Computed values

Task: estimate the r2SCAN+U result for In3V2F9 (space group R-3c).
Answer: energy above hull 103 meV/atom and density 4.37 g/cm³